compound	space group	method	result
uranium rhodium silicide (URh₂Si₂)	Fmmm	SevenNet-l3i5 (machine-learned potential)	unit-cell volume (20 atoms) 326.8 Å³
BeMnPN₃	Cc	r2SCAN+rVV10	unit-cell volume 222.0 Å³; number of formula units Z 4
Zr4AlCdC2	P-6m2	r²SCAN	unit-cell volume (8 atoms) 143.1 Å³; volume per atom 17.89 Å³
La-Zn-Ag compound La₃ZnAg₂	P3̄m1	PET-OMAD-S (machine-learned potential)	unit-cell volume (6 atoms) 157.2 Å³; volume per atom 26.21 Å³
MnP-type iron arsenide	-	r2SCAN+rVV10	unit-cell volume 110.3 Å³; number of formula units Z 4
Hf₃Si₃N₈	R3	GGA-PBEsol	unit-cell volume (hexagonal axes) 481.6 Å³; number of formula units Z 3
6R-calcium digermanide	-	PET-OMat-S (machine-learned potential)	unit-cell volume (hexagonal axes, Z = 6) 433.1 Å³
Na₂Li₆Ti₁₂B₃₂Cl	R3̄m	r²SCAN	unit-cell volume (hexagonal axes) 1585 Å³; number of formula units Z 3
Ni-Cu compound Ni₃Cu₄	I4/mmm	EAM (force field)	unit-cell volume (14 atoms) 161.7 Å³
Hf-W-Ir compound Hf₁₂W₃Ir₄₉	Fm3̄m	r²SCAN	unit-cell volume 3863 Å³; number of formula units Z 4; volume per atom 15.09 Å³
cadmium magnesium oxide (CdMg₃O₄)	Cmmm	PET-OMAD-S (machine-learned potential)	unit-cell volume 166.4 Å³; number of formula units Z 2; volume per atom 10.40 Å³
ordered PtSe₀.₅S₁.₅	C2/m	r2SCAN+rVV10	unit-cell volume 496.6 Å³; number of atoms in the cell 24
chalcopyrite cadmium germanium arsenide	-	HSE06+D3	unit-cell volume 387.7 Å³; number of atoms in the cell 16; volume per atom 24.23 Å³
thallium silver oxide (TlAgO₂)	R3̄m	r2SCAN+rVV10	unit-cell volume (hexagonal axes) 192.4 Å³; number of atoms in the cell 12
zirconium molybdenum germanide (Zr₂MoGe₂)	P4/mbm	LDA	unit-cell volume 170.2 Å³; number of formula units Z 2; volume per atom 17.02 Å³
RhAl (rhodium aluminide)	R3̄m	LDA	unit-cell volume (hexagonal axes, 6 atoms) 77.03 Å³